r2SCAN meta-GGA predicts that CaNdAlO4 [I4mm] has a volume of the unit cell of 164.4 Å³ and a number of formula units Z of 2.
r2SCAN+rVV10 predicts that BaYAgTe2S [Cmcm] has a volume of the unit cell of 696.0 Å³ and a number of formula units Z of 4.
r2SCANh gives SrCaLaBiO$_6$ [P2$_1$, monoclinic] a volume of the unit cell (Z = 2) of 295.6 Å³.
DFT (PBEsol) gives CaC4S4 [I41/amd] a volume of the unit cell of 838.9 Å³ and a number of formula units Z of 4.